First-principles data

Within DFT-r2SCAN, tetragonal Y$_4$ZrN$_5$ (yttrium zirconium nitride) (I4/m) is found to have a cell volume per atom of 14.0 Å3/atom.